Calculations on the Ba3Sc4O9 (01-12) surface in R-3m (terminated by half a plane of BaO, with O beneath, from the bulk band edges) with r²SCAN yield a surface ionization energy of 4.37 eV. With r2SCAN+rVV10, we obtain for ScGeTe4 in Cmc2_1 a stiffness matrix element C44 of 17.5 GPa, a stiffness matrix element C55 of 13.3 GPa and a stiffness matrix element C66 of 14.1 GPa. Calculations on Mg2PtZn6 in P-3m1 with r²SCAN yield a nearest-neighbour spacing d(Zn–Zn) of 2.50 Å, a closest Pt–Zn contact distance of 2.60 Å and a closest Mg–Pt contact distance of 2.99 Å. With r²SCAN, we obtain for La3Y2Sn3 in P6_3/mcm a Curie temp. of 242 K, a mean-field ordering temperature of 333 K, a Θ_CW of 320 K and a width of the magnon spectrum of 684 meV. With r2SCAN+rVV10 shifted to the HSE06 gap, we obtain for KYMgBr6 in P-31c a n(E ⊥ c) at 589 nm of 1.80 and a RI at 589 nm (along c) of 1.78. Calculations on the BaSeF6 (01-12) surface in R-3m (F-terminated, with 2 F beneath, from the bulk band edges) with HSE06 yield a surface electron affinity (EA) of 2.57 eV. Calculations on Ni2ZnP2 in C2/m with r²SCAN yield a shear modulus of 62.2 GPa, a tensile modulus of 164 GPa, a Poisson's ratio of 0.32, a density of 6.27 g/cc, a bulk modulus of elasticity of 150 GPa and a universal anisotropy of 0.40. Calculations on BaCuIn6 in P4/mmm with r²SCAN yield a heat of formation of -0.32 eV per atom.